Calculated properties

Q: What does r²SCAN give for Zr5MnSb2 (I4/mcm)?
A: The E_hull is 4 meV atom⁻¹, the E_coh is 5.19 eV/atom, the Fermi-level density of states is 0.62 per eV per atom, the unrenormalized Sommerfeld coefficient γ0 is 11.76 mJ/(mol K²), the density is 7.27 g/cm3 and the E_form (SOC) is -0.597 eV/atom.

Q: What does r²SCAN give for CdO₆PuRb₂ (Fm3̄m, no. 225)?
A: The E_hull is 64 meV atom⁻¹, the E_coh is 4.20 eV/atom, the Fermi-level density of states is 0.35 per eV per atom, the unrenormalized Sommerfeld coefficient γ0 is 8.3 mJ/(mol K²), the density is 6.72 g/cm3 and the E_form (SOC) is -1.996 eV/atom.

Task: estimate the r²SCAN result for Cr₂Mo₂V₃ (C2/m, no. 12).
Answer: E_hull 87 meV atom⁻¹, E_coh 4.61 eV/atom, Fermi-level density of states 0.78 per eV per atom, unrenormalized Sommerfeld coefficient γ0 12.81 mJ/(mol K²) and density 7.74 g/cm3

Task: estimate the r²SCAN result for Ge₃La₂Rh₄Ti (P4̄m2, no. 115).
Answer: E_hull 6 meV atom⁻¹, E_coh 5.54 eV/atom, Fermi-level density of states 0.52 per eV per atom, unrenormalized Sommerfeld coefficient γ0 12.2 mJ/(mol K²) and density 8.50 g/cm3

Task: estimate the r²SCAN result for Hf6RhAl2 (P-62m).
Answer: E_hull 0.0 meV atom⁻¹, E_coh 6.09 eV/atom, Fermi-level density of states 0.89 per eV per atom, unrenormalized Sommerfeld coefficient γ0 18.81 mJ/(mol K²), density 11.37 g/cm3 and E_form (SOC) -0.455 eV/atom

Q: What does r2SCAN+rVV10 give for Au₄BaSb₄ (P4₂/n, no. 86)?
A: The E_hull is 108 meV atom⁻¹, the E_coh is 3.47 eV/atom, the Fermi-level density of states is 0.30 per eV per atom, the unrenormalized Sommerfeld coefficient γ0 is 6.30 mJ/(mol K²), the density is 9.80 g/cm3 and the E_form (SOC) is -0.280 eV/atom.

Q: What does r²SCAN give for Al₂MnZn (I4/mmm, no. 139)?
A: The E_hull is 0.0 meV atom⁻¹, the E_coh is 3.19 eV/atom, the Fermi-level density of states is 0.24 per eV per atom, the unrenormalized Sommerfeld coefficient γ0 is 2.24 mJ/(mol K²) and the density is 5.12 g/cm3.

Task: estimate the r²SCAN result for AlCuSc₂ (Fm3̄m, no. 225).
Answer: E_hull 43 meV atom⁻¹, E_coh 4.24 eV/atom, Fermi-level density of states 0.62 per eV per atom, unrenormalized Sommerfeld coefficient γ0 5.84 mJ/(mol K²) and density 4.06 g/cm3